K2BrCl [R3m] was studied in HSEsol, where its total magnetic moment equals 0.00 μB/formula unit.